Computed values

According to r²SCAN, orthorhombic BaAl2Si2 (No. 62) has a single-crystal elastic constant C11 of 94.5 GPa, a single-crystal elastic constant C12 of 39.5 GPa, a single-crystal elastic constant C13 of 35.6 GPa, a single-crystal elastic constant C22 of 121 GPa, a single-crystal elastic constant C23 of 31.4 GPa and a single-crystal elastic constant C33 of 135 GPa.